Calculated properties

compound	space group	functional	remark	ΔE_mix vs. P4/mmm LaNb2Ru3 and P4/mmm LaTa2Ru3 [meV atom⁻¹]
La2TaNb3Ru6	I4mm	BEEF-vdW	doubtful: the cell and its end members may not have kept one structure	0.067